First-principles data

Within r2SCAN+U, V₂Ni₅O₈ (space group No. 71) is found to have a density of 5.95 g/cm^3 and a decomposition energy ΔEd (compound minus competing phases) of 70 meV/atom. In the lab, the interface of AlP with Si shows a valence band offset of 1.35 eV (Si's edge is the higher). Within r2SCAN+rVV10 with HSE06 band edges, a cubic Si(110)/cubic AlP(110) junction is found to have a barrier height for holes going from Si to AlP of 1.13 eV. Within HSE06 + SOC, hole transport in SrVO₆P (space group No. 14) (remark: The holes are so heavy that they may hop rather than move in bands, which the calculation assumes) is found to have a thermoelectric power (TEP) at 900 K with doping of 1e+18 per cubic centimetre of 810 μV/K, a thermoelectric power (TEP) at 900 K with doping of 1e+19 per cubic centimetre of 611 μV/K, a thermoelectric power (TEP) at 900 K with doping of 1e+20 per cubic centimetre of 413 μV/K and a thermoelectric power (TEP) at 900 K with doping of 1e+21 per cubic centimetre of 218 μV/K. Cu₃Ni₄ (space group No. 139) was studied in MACE-MPA-0 (machine-learned potential), where its lowest optical phonon frequency at Γ (imaginary shown as negative) equals 80.67 1/cm. UTl₂Cl₆ (space group No. 14) was studied in r2SCAN+U, where its principal EFG component Vzz at the Tl site equals -2.08 ×10²¹ V/m² and its quadrupole asymmetry parameter for thallium equals 0.65. Mg₃(AsO₄)₂ (magnesium arsenate) (space group No. 64) was studied in HSE06, where its calculated minimum direct energy gap equals 5.24 eV and its calculated Eg (with SOC) equals 5.08 eV. a hexagonal BaNiO₃(101̄0)/cubic BeS(110) junction was studied in r2SCAN+rVV10 with HSE06 band edges, where its barrier height for holes going from BaNiO₃ to BeS equals -0.239 eV and its barrier height for electrons going from BeS to BaNiO₃ equals -1.12 eV. Within PBEsol, a Sb-for-Sn substitution (site 1 of 2) in Sn₆Ru₄Gd (space group No. 121) (Sb doping level: 8.33%) is found to have a lattice parameter a of 6.818 angstrom, a length of lattice vector c of 9.784 angstrom, a ⟨dNN⟩ (dopant site, 4-fold coordination) of 2.608 angstrom and an atomic volume change ΔΩ/Ω0 of -0.142 %. Within r2SCAN, Pb₂Cs₂Si₂O₇ (space group No. 164) is found to have an energy above the convex hull of 0.0 meV/atom, an E_coh per atom of 5.11 eV/atom, a density of 5.78 g/cm^3 and a heat of formation with spin-orbit effects included of -2.288 eV/atom. Within PET-OMAD-S (machine-learned potential), Cd₂Na₂RbKTe₄ (space group No. 21) is found to have a G_VRH of 6.48 GPa, a Young's modulus E in the Hill approximation of 17.28 GPa, a maximum phonon frequency at Γ (simulation cell) of 217.6 1/cm, a ν (Hill average) of 0.334, a polycrystalline longitudinal elastic wave velocity vl of 2.391 km s⁻¹ and a transverse wave speed cT in a polycrystalline solid of 1.194 km s⁻¹. Within HSE06, MgBa₃Si₂ (space group No. 72) is found to have a calculated minimum direct energy gap of 0.45 eV, a calculated Eg (with SOC) of 0.46 eV and a calculated lowest direct energy gap with spin–orbit effects of 0.46 eV. YPdCuGa2 (space group I-4m2) was studied in r2SCAN, where its bulk elastic modulus equals 107 GPa. In the lab, Zr5Si3 (P63/mcm) shows a formation enthalpy of -0.7952 eV/atom (298 K). Within BEEF-vdW, Mn5Si3-type Zr₅Si₃ is found to have an E_form of -0.82 eV/atom. Within r2SCAN, SnCuYSe₂S (space group No. 63) is found to have an energy above the convex hull of 67 meV/atom, an E_coh per atom of 4.32 eV/atom, a density of 5.65 g/cm^3 and a heat of formation with spin-orbit effects included of -1.105 eV/atom. MgLa₂Ge (space group No. 123) was studied in r2SCAN, where its bulk elastic modulus equals 49 GPa. Within r2SCAN, Zn₄RuSc₅ (space group No. 123) is found to have a modulus of elasticity in shear of 55.1 GPa, an elastic modulus (E) of 138 GPa, a Poisson's ratio ν of 0.25, a density of 5.40 g/cm^3, a B of 92.5 GPa and a universal anisotropy index A^U of 0.45. Ga₂Mg₃Y (space group No. 71) was studied in r2SCAN, where its Fermi-level density of states equals 0.38 per eV per atom. NH₄Ni(HCO₂)Cl₂ (space group No. 15) was studied in r2SCAN+U+rVV10, where its spin splitting between the valence band edges equals 0.90 eV and its opposite-spin CBM relative to the overall CBM equals 1.44 eV. Within r2SCAN, GaCu₂Ca (space group No. 194) is found to have a visible transmittance T_vis at a film thickness of 10 nm of 51 %, a width of the hyperbolic region of 0.07 eV and an interband ε2 averaged over 800–2500 nm of 10. Sn₅Mg₄ (space group No. 139) was studied in r2SCAN, where its lightness (L*) equals 92, its CIELAB a* equals -1, its b* (CIELAB color) equals -2 and its C*ab equals 3. chalcopyrite silver aluminum selenide(101) surface (space group No. 122) (top layer Se, then Al, from the bulk band edges) was studied in HSE06, where its surface electron affinity equals 4.15 eV. a tetragonal MnF₂(100)/monoclinic SrBiO₃(010) junction was studied in r2SCAN+rVV10 with HSE06 band edges, where its barrier height for holes going from MnF₂ to SrBiO₃ equals -1.11 eV and its barrier height for electrons going from SrBiO₃ to MnF₂ equals 2.61 eV. Zn₆Mn (space group No. 166) was studied in r2SCAN, where its Fermi-level density of states equals 0.26 per eV per atom. Within r2SCAN+rVV10, a monoclinic HfS₃(001)/M-LiTa₃O₈(110) stack is found to have an interface separation energy of 0.26 J m⁻², a shortest nearest-neighbour distance across the interface of 2.55 angstrom and an interface dipole barrier of -0.04 eV.